At the r2SCAN meta-GGA level, Sr₂Ba₃Si₂N₆ (space group No. 15) shows a strongest infrared line of 776 cm-1, a strongest infrared line's intensity of 2386 km/mol, a total infrared intensity of 13812 km/mol and a highest polar longitudinal frequency of 853 cm-1.

At the HSE06 hybrid DFT level, the hydrogen interstitial in Zn₂MgTe₃ (space group No. 9) shows a transition level above valence band (+1/-1) of 1.15 eV and a transition level below conduction band (+1/-1) of 1.44 eV.

In experiments on Ca2Mg5Si8O24H2 (C2/m), the refractive index is 1.62 (tremolite, at 589 nm) and the size of the birefringence is 0.026 (tremolite, at 589 nm). At the DFT-LDA level, Ca₂Mg₅Si₈O₂₄H₂ (space group No. 12) (remark: of the electrons alone, at long wavelengths) shows a refractive index of 1.68 and a birefringence of 0.0331.

At the r2SCAN+rVV10 level, Ga₂BaSe₄ (space group No. 97) (at 300 K) shows a median speed (heat carriers along the worst direction) of 1.2 km/s and a median lifetime (heat carriers along the worst direction) of 15 ps.